DFT results

r2SCAN+rVV10 predicts that Al2MgN4Si (space group P21) has a unit-cell volume (Z = 4) of 334.4 Å³ and a volume per atom of 10.45 Å³.